| Crystal | Symmetry | Theory | Vibrational entropy (50 K) [J/(mol K)] | Vibrational entropy (100 K) [J/(mol K)] | Vibrational entropy (200 K) [J/(mol K)] | Vibrational entropy (298 K) [J/(mol K)] | Vibrational entropy (600 K) [J/(mol K)] | Vibrational entropy (1000 K) [J/(mol K)] |
|---|---|---|---|---|---|---|---|---|
| ordered InAs0.25P0.75 | Amm2 | r2SCAN+rVV10 | 9.8 | 24.8 | 49.2 | 66.6 | 99.8 | 125.0 |
| YScN2 | R-3m | r2SCAN | 2.0 | 13.6 | 45.6 | 74.4 | 136.0 | 185.2 |